Calculated properties

HSE06 with spin–orbit coupling predicts that holes in CaAu2SnS4 (I222) has a Seebeck coefficient at 900 K and a carrier concentration of 1e+18 cm⁻³ of 587 uV/K, a Seebeck coefficient at 900 K and a carrier concentration of 1e+19 cm⁻³ of 390 uV/K, a Seebeck coefficient at 900 K and a carrier concentration of 1e+20 cm⁻³ of 200 uV/K and a Seebeck coefficient at 900 K and a carrier concentration of 1e+21 cm⁻³ of 68 uV/K.
HSE06 with spin–orbit coupling gives holes in Sr3MoO6 (C2/m) a Seebeck coefficient at 900 K and a carrier concentration of 1e+18 cm⁻³ of 861 uV/K, a Seebeck coefficient at 900 K and a carrier concentration of 1e+19 cm⁻³ of 663 uV/K, a Seebeck coefficient at 900 K and a carrier concentration of 1e+20 cm⁻³ of 465 uV/K and a Seebeck coefficient at 900 K and a carrier concentration of 1e+21 cm⁻³ of 272 uV/K.
HSE06 with spin–orbit coupling gives electrons in SnO (Pca21) a Seebeck coefficient at 900 K and a carrier concentration of 1e+18 cm⁻³ of -684 uV/K, a Seebeck coefficient at 900 K and a carrier concentration of 1e+19 cm⁻³ of -486 uV/K, a Seebeck coefficient at 900 K and a carrier concentration of 1e+20 cm⁻³ of -294 uV/K and a Seebeck coefficient at 900 K and a carrier concentration of 1e+21 cm⁻³ of -136 uV/K.
r2SCAN with spin–orbit coupling predicts that holes in Li5NbO5 (C2/m) has a Seebeck coefficient at 900 K and a carrier concentration of 1e+18 cm⁻³ of 858 uV/K, a Seebeck coefficient at 900 K and a carrier concentration of 1e+19 cm⁻³ of 660 uV/K, a Seebeck coefficient at 900 K and a carrier concentration of 1e+20 cm⁻³ of 462 uV/K and a Seebeck coefficient at 900 K and a carrier concentration of 1e+21 cm⁻³ of 266 uV/K.
HSE06 with spin–orbit coupling predicts that electrons in CsNaTe (P4/nmm) has a Seebeck coefficient at 900 K and a carrier concentration of 1e+18 cm⁻³ of -452 uV/K, a Seebeck coefficient at 900 K and a carrier concentration of 1e+19 cm⁻³ of -259 uV/K and a Seebeck coefficient at 900 K and a carrier concentration of 1e+20 cm⁻³ of -113 uV/K.
HSE06 with spin–orbit coupling predicts that holes in Ta2Ru3Sn2 (R3m) has a Seebeck coefficient at 900 K and a carrier concentration of 1e+18 cm⁻³ of 344 uV/K, a Seebeck coefficient at 900 K and a carrier concentration of 1e+19 cm⁻³ of 487 uV/K, a Seebeck coefficient at 900 K and a carrier concentration of 1e+20 cm⁻³ of 301 uV/K and a Seebeck coefficient at 900 K and a carrier concentration of 1e+21 cm⁻³ of 122 uV/K.
HSE06 with spin–orbit coupling predicts that electron transport in NbSb2 (C2/m) has a Seebeck coefficient at 900 K and a carrier concentration of 1e+18 cm⁻³ of -35 uV/K, a Seebeck coefficient at 900 K and a carrier concentration of 1e+19 cm⁻³ of -37 uV/K, a Seebeck coefficient at 900 K and a carrier concentration of 1e+20 cm⁻³ of -53 uV/K and a Seebeck coefficient at 900 K and a carrier concentration of 1e+21 cm⁻³ of -63 uV/K.
r2SCAN with spin–orbit coupling predicts that electron transport in Hg3ZnS4 (P-43m) (remark: The undoped crystal's own electrons and holes change the coefficient by 10 μV/K or more up to 10¹⁸ per cm³ at 600 K and up to 10¹⁸ at 900 K, and the second set's often at heavier doping and lower temperature too. Those values hang on the gap, and on giving electrons and holes the same relaxation time. r2SCAN usually makes a gap too narrow. HSE06 gives these bands a gap of 1.04 eV) has a Seebeck coefficient at 900 K and a carrier concentration of 1e+18 cm⁻³ of -167 uV/K and a Seebeck coefficient at 900 K and a carrier concentration of 1e+19 cm⁻³ of -143 uV/K.
r2SCAN with spin–orbit coupling predicts that electron transport in AlGeS (R-3m) (remark: The undoped crystal's own electrons and holes change the coefficient by 10 μV/K or more up to 10¹⁸ per cm³ at 600 K and up to 10¹⁹ at 900 K, and the second set's often at heavier doping and lower temperature too. Those values hang on the gap, and on giving electrons and holes the same relaxation time. r2SCAN usually makes a gap too narrow. HSE06 gives these bands a gap of 0.78 eV) has a Seebeck coefficient at 900 K and a carrier concentration of 1e+18 cm⁻³ of -19 uV/K, a Seebeck coefficient at 900 K and a carrier concentration of 1e+19 cm⁻³ of -279 uV/K, a Seebeck coefficient at 900 K and a carrier concentration of 1e+20 cm⁻³ of -306 uV/K and a Seebeck coefficient at 900 K and a carrier concentration of 1e+21 cm⁻³ of -137 uV/K.
HSE06 with spin–orbit coupling predicts that holes in AsSeI (P21/c) has a Seebeck coefficient at 900 K and a carrier concentration of 1e+18 cm⁻³ of 754 uV/K, a Seebeck coefficient at 900 K and a carrier concentration of 1e+19 cm⁻³ of 556 uV/K, a Seebeck coefficient at 900 K and a carrier concentration of 1e+20 cm⁻³ of 357 uV/K and a Seebeck coefficient at 900 K and a carrier concentration of 1e+21 cm⁻³ of 160 uV/K.
r2SCAN with spin–orbit coupling predicts that electron transport in Mg6Sn2Si (Immm) (remark: The undoped crystal's own electrons and holes change the coefficient by 10 μV/K or more up to 10¹⁸ per cm³ at 300 K, up to 10¹⁹ at 600 K and up to 10²⁰ at 900 K, and the second set's often at heavier doping and lower temperature too. Those values hang on the gap, and on giving electrons and holes the same relaxation time. r2SCAN usually makes a gap too narrow. HSE06 gives these bands a gap of 0.26 eV) has a Seebeck coefficient at 900 K and a carrier concentration of 1e+18 cm⁻³ of -111 uV/K, a Seebeck coefficient at 900 K and a carrier concentration of 1e+19 cm⁻³ of -154 uV/K, a Seebeck coefficient at 900 K and a carrier concentration of 1e+20 cm⁻³ of -253 uV/K and a Seebeck coefficient at 900 K and a carrier concentration of 1e+21 cm⁻³ of -110 uV/K.
HSE06 with spin–orbit coupling predicts that electrons in SrLa2Ta2N6 (I4/mmm) has a Seebeck coefficient at 900 K and a carrier concentration of 1e+18 cm⁻³ of -355 uV/K, a Seebeck coefficient at 900 K and a carrier concentration of 1e+19 cm⁻³ of -464 uV/K, a Seebeck coefficient at 900 K and a carrier concentration of 1e+20 cm⁻³ of -276 uV/K and a Seebeck coefficient at 900 K and a carrier concentration of 1e+21 cm⁻³ of -89 uV/K.